* rhombohedral boron carbide (space group R-3m), conduction electrons: r2SCAN + spin-orbit coupling Seebeck coefficient at 600 K and a carrier concentration of 1e+18 cm⁻³ -753 uV/K, Seebeck coefficient at 600 K and a carrier concentration of 1e+19 cm⁻³ -555 uV/K, Seebeck coefficient at 600 K and a carrier concentration of 1e+20 cm⁻³ -358 uV/K, Seebeck coefficient at 600 K and a carrier concentration of 1e+21 cm⁻³ -169 uV/K
* monoclinic BCuSSe (space group Cc), conduction electrons: r2SCAN + spin-orbit coupling Seebeck coefficient at 600 K and a carrier concentration of 1e+18 cm⁻³ -493 uV/K, Seebeck coefficient at 600 K and a carrier concentration of 1e+19 cm⁻³ -299 uV/K, Seebeck coefficient at 600 K and a carrier concentration of 1e+20 cm⁻³ -141 uV/K, Seebeck coefficient at 600 K and a carrier concentration of 1e+21 cm⁻³ -75 uV/K
* alpha-lithium boron nitride, hole carriers: HSE06 + spin-orbit coupling Seebeck coefficient at 600 K and a carrier concentration of 1e+18 cm⁻³ 742 uV/K, Seebeck coefficient at 600 K and a carrier concentration of 1e+19 cm⁻³ 544 uV/K, Seebeck coefficient at 600 K and a carrier concentration of 1e+20 cm⁻³ 346 uV/K, Seebeck coefficient at 600 K and a carrier concentration of 1e+21 cm⁻³ 150 uV/K
* orthorhombic ordered Ga0.5Al0.5N (space group Pmc2_1), conduction electrons: r2SCAN + spin-orbit coupling Seebeck coefficient at 600 K and a carrier concentration of 1e+18 cm⁻³ -410 uV/K, Seebeck coefficient at 600 K and a carrier concentration of 1e+19 cm⁻³ -219 uV/K, Seebeck coefficient at 600 K and a carrier concentration of 1e+20 cm⁻³ -74 uV/K
* hexagonal HgKSb (space group P6_3/mmc), conduction electrons: r2SCAN + spin-orbit coupling (remark: The undoped crystal's own electrons and holes change the coefficient by 10 μV/K or more up to 10¹⁸ per cm³ at 300 K, up to 10¹⁹ at 600 K and up to 10¹⁹ at 900 K, and the second set's often at heavier doping and lower temperature too. Those values hang on the gap, and on giving electrons and holes the same relaxation time. r2SCAN usually makes a gap too narrow. HSE06 gives these bands a gap of 0.29 eV) Seebeck coefficient at 600 K and a carrier concentration of 1e+18 cm⁻³ -126 uV/K, Seebeck coefficient at 600 K and a carrier concentration of 1e+19 cm⁻³ -172 uV/K, Seebeck coefficient at 600 K and a carrier concentration of 1e+20 cm⁻³ -87 uV/K
* orthorhombic thallium(I) perchlorate (TlClO4) (space group Pnma), hole carriers: HSE06 + spin-orbit coupling Seebeck coefficient at 600 K and a carrier concentration of 1e+18 cm⁻³ 706 uV/K, Seebeck coefficient at 600 K and a carrier concentration of 1e+19 cm⁻³ 508 uV/K, Seebeck coefficient at 600 K and a carrier concentration of 1e+20 cm⁻³ 312 uV/K, Seebeck coefficient at 600 K and a carrier concentration of 1e+21 cm⁻³ 138 uV/K
* orthorhombic AlGa2N3 (space group Imm2), hole carriers: r2SCAN + spin-orbit coupling Seebeck coefficient at 600 K and a carrier concentration of 1e+18 cm⁻³ 742 uV/K, Seebeck coefficient at 600 K and a carrier concentration of 1e+19 cm⁻³ 544 uV/K, Seebeck coefficient at 600 K and a carrier concentration of 1e+20 cm⁻³ 348 uV/K, Seebeck coefficient at 600 K and a carrier concentration of 1e+21 cm⁻³ 169 uV/K
* monoclinic O8Sr3Ta2 (space group C2/c), conduction electrons: r2SCAN + spin-orbit coupling Seebeck coefficient at 600 K and a carrier concentration of 1e+18 cm⁻³ -750 uV/K, Seebeck coefficient at 600 K and a carrier concentration of 1e+19 cm⁻³ -551 uV/K, Seebeck coefficient at 600 K and a carrier concentration of 1e+20 cm⁻³ -354 uV/K, Seebeck coefficient at 600 K and a carrier concentration of 1e+21 cm⁻³ -159 uV/K
* orthorhombic CdC10N2H8I2 (space group Cmmm), conduction electrons: r2SCAN + spin-orbit coupling Seebeck coefficient at 600 K and a carrier concentration of 1e+18 cm⁻³ -718 uV/K, Seebeck coefficient at 600 K and a carrier concentration of 1e+19 cm⁻³ -520 uV/K, Seebeck coefficient at 600 K and a carrier concentration of 1e+20 cm⁻³ -322 uV/K, Seebeck coefficient at 600 K and a carrier concentration of 1e+21 cm⁻³ -123 uV/K
* orthorhombic S2Sc2Se (space group Immm), hole carriers: HSE06 + spin-orbit coupling Seebeck coefficient at 600 K and a carrier concentration of 1e+18 cm⁻³ 579 uV/K, Seebeck coefficient at 600 K and a carrier concentration of 1e+19 cm⁻³ 386 uV/K, Seebeck coefficient at 600 K and a carrier concentration of 1e+20 cm⁻³ 223 uV/K, Seebeck coefficient at 600 K and a carrier concentration of 1e+21 cm⁻³ 101 uV/K
* Ca5Si2N6 (space group C2/c), holes: r2SCAN + spin-orbit coupling Seebeck coefficient at 600 K and a carrier concentration of 1e+18 cm⁻³ 651 uV/K, Seebeck coefficient at 600 K and a carrier concentration of 1e+19 cm⁻³ 453 uV/K, Seebeck coefficient at 600 K and a carrier concentration of 1e+20 cm⁻³ 259 uV/K, Seebeck coefficient at 600 K and a carrier concentration of 1e+21 cm⁻³ 95 uV/K
* Ba2Ti6O11N2 (space group Cm), holes: r2SCAN + spin-orbit coupling Seebeck coefficient at 600 K and a carrier concentration of 1e+18 cm⁻³ 734 uV/K, Seebeck coefficient at 600 K and a carrier concentration of 1e+19 cm⁻³ 536 uV/K, Seebeck coefficient at 600 K and a carrier concentration of 1e+20 cm⁻³ 336 uV/K, Seebeck coefficient at 600 K and a carrier concentration of 1e+21 cm⁻³ 130 uV/K
* monoclinic GeLi2S4Zn (space group Pc), hole carriers: r2SCAN + spin-orbit coupling Seebeck coefficient at 600 K and a carrier concentration of 1e+18 cm⁻³ 695 uV/K, Seebeck coefficient at 600 K and a carrier concentration of 1e+19 cm⁻³ 498 uV/K, Seebeck coefficient at 600 K and a carrier concentration of 1e+20 cm⁻³ 306 uV/K, Seebeck coefficient at 600 K and a carrier concentration of 1e+21 cm⁻³ 140 uV/K
* tetragonal ordered Hg0.5Zn0.5Te (space group P-4m2), hole carriers: r2SCAN + spin-orbit coupling (remark: The undoped crystal's own electrons and holes change the coefficient by 10 μV/K or more up to 10¹⁸ per cm³ at 600 K and up to 10¹⁹ at 900 K, and the second set's often at heavier doping and lower temperature too. Those values, of which some even have their sign reversed, hang on the gap, and on giving electrons and holes the same relaxation time. r2SCAN usually makes a gap too narrow. HSE06 gives these bands a gap of 0.67 eV) Seebeck coefficient at 600 K and a carrier concentration of 1e+18 cm⁻³ 255 uV/K, Seebeck coefficient at 600 K and a carrier concentration of 1e+19 cm⁻³ 319 uV/K, Seebeck coefficient at 600 K and a carrier concentration of 1e+20 cm⁻³ 164 uV/K, Seebeck coefficient at 600 K and a carrier concentration of 1e+21 cm⁻³ 55 uV/K
* trigonal ordered Cd0.25Zn0.75O (space group P3m1), hole carriers: r2SCAN + spin-orbit coupling (remark: The undoped crystal's own electrons and holes change the coefficient by 10 μV/K or more up to 10¹⁸ per cm³ at 600 K and up to 10¹⁹ at 900 K, and the second set's often at heavier doping and lower temperature too. Those values, of which some even have their sign reversed, hang on the gap, and on giving electrons and holes the same relaxation time. r2SCAN usually makes a gap too narrow. HSE06 gives these bands a gap of 1.70 eV) Seebeck coefficient at 600 K and a carrier concentration of 1e+18 cm⁻³ 304 uV/K, Seebeck coefficient at 600 K and a carrier concentration of 1e+19 cm⁻³ 528 uV/K, Seebeck coefficient at 600 K and a carrier concentration of 1e+20 cm⁻³ 337 uV/K, Seebeck coefficient at 600 K and a carrier concentration of 1e+21 cm⁻³ 146 uV/K
* tetragonal B2GeRh5Sc2 (space group P4/mbm), conduction electrons: r2SCAN + spin-orbit coupling (remark: The undoped crystal's own electrons and holes change the coefficient by 10 μV/K or more up to 10²¹ per cm³ at 300 K, up to 10²¹ at 600 K and up to 10²¹ at 900 K, and the second set's often at heavier doping and lower temperature too. Those values hang on the overlap, and on giving electrons and holes the same relaxation time. r2SCAN can close a real gap. HSE06 gives these bands no gap) Seebeck coefficient at 600 K and a carrier concentration of 1e+18 cm⁻³ -24 uV/K, Seebeck coefficient at 600 K and a carrier concentration of 1e+19 cm⁻³ -24 uV/K, Seebeck coefficient at 600 K and a carrier concentration of 1e+20 cm⁻³ -24 uV/K, Seebeck coefficient at 600 K and a carrier concentration of 1e+21 cm⁻³ -23 uV/K
* monoclinic Ag2Se3Si (space group Cc), hole carriers: HSE06 + spin-orbit coupling Seebeck coefficient at 600 K and a carrier concentration of 1e+18 cm⁻³ 725 uV/K, Seebeck coefficient at 600 K and a carrier concentration of 1e+19 cm⁻³ 527 uV/K, Seebeck coefficient at 600 K and a carrier concentration of 1e+20 cm⁻³ 329 uV/K, Seebeck coefficient at 600 K and a carrier concentration of 1e+21 cm⁻³ 134 uV/K
* monoclinic O9RhV3 (space group C2/c), conduction electrons: r2SCAN + spin-orbit coupling (remark: The undoped crystal's own electrons and holes change the coefficient by 10 μV/K or more up to 10¹⁹ per cm³ at 900 K, and the second set's often at heavier doping and lower temperature too. Those values hang on the gap, and on giving electrons and holes the same relaxation time. r2SCAN usually makes a gap too narrow. HSE06 gives these bands a gap of 2.19 eV) Seebeck coefficient at 600 K and a carrier concentration of 1e+18 cm⁻³ -656 uV/K, Seebeck coefficient at 600 K and a carrier concentration of 1e+19 cm⁻³ -460 uV/K, Seebeck coefficient at 600 K and a carrier concentration of 1e+20 cm⁻³ -271 uV/K, Seebeck coefficient at 600 K and a carrier concentration of 1e+21 cm⁻³ -120 uV/K
* monoclinic H5O8P2Tl (space group C2/c), conduction electrons: HSE06 + spin-orbit coupling Seebeck coefficient at 600 K and a carrier concentration of 1e+18 cm⁻³ -718 uV/K, Seebeck coefficient at 600 K and a carrier concentration of 1e+19 cm⁻³ -520 uV/K, Seebeck coefficient at 600 K and a carrier concentration of 1e+20 cm⁻³ -323 uV/K, Seebeck coefficient at 600 K and a carrier concentration of 1e+21 cm⁻³ -136 uV/K
* Li2TaNbO6 (space group P4mm), electrons: HSE06 + spin-orbit coupling Seebeck coefficient at 600 K and a carrier concentration of 1e+18 cm⁻³ -613 uV/K, Seebeck coefficient at 600 K and a carrier concentration of 1e+19 cm⁻³ -415 uV/K, Seebeck coefficient at 600 K and a carrier concentration of 1e+20 cm⁻³ -220 uV/K, Seebeck coefficient at 600 K and a carrier concentration of 1e+21 cm⁻³ -51 uV/K
* La3MgAlS7 (space group P63), electrons: HSE06 + spin-orbit coupling Seebeck coefficient at 600 K and a carrier concentration of 1e+18 cm⁻³ -602 uV/K, Seebeck coefficient at 600 K and a carrier concentration of 1e+19 cm⁻³ -405 uV/K, Seebeck coefficient at 600 K and a carrier concentration of 1e+20 cm⁻³ -212 uV/K, Seebeck coefficient at 600 K and a carrier concentration of 1e+21 cm⁻³ -54 uV/K
* monoclinic C8H6Br2HgN4 (space group P2_1/c), hole carriers: r2SCAN + spin-orbit coupling Seebeck coefficient at 600 K and a carrier concentration of 1e+18 cm⁻³ 692 uV/K, Seebeck coefficient at 600 K and a carrier concentration of 1e+19 cm⁻³ 495 uV/K, Seebeck coefficient at 600 K and a carrier concentration of 1e+20 cm⁻³ 303 uV/K, Seebeck coefficient at 600 K and a carrier concentration of 1e+21 cm⁻³ 138 uV/K
* scheelite-type lutetium orthovanadate, hole carriers: HSE06 + spin-orbit coupling Seebeck coefficient at 600 K and a carrier concentration of 1e+18 cm⁻³ 815 uV/K, Seebeck coefficient at 600 K and a carrier concentration of 1e+19 cm⁻³ 617 uV/K, Seebeck coefficient at 600 K and a carrier concentration of 1e+20 cm⁻³ 419 uV/K, Seebeck coefficient at 600 K and a carrier concentration of 1e+21 cm⁻³ 226 uV/K
* orthorhombic Ba2InLaO5 (space group Cmc2_1), conduction electrons: HSE06 + spin-orbit coupling Seebeck coefficient at 600 K and a carrier concentration of 1e+18 cm⁻³ -470 uV/K, Seebeck coefficient at 600 K and a carrier concentration of 1e+19 cm⁻³ -275 uV/K, Seebeck coefficient at 600 K and a carrier concentration of 1e+20 cm⁻³ -109 uV/K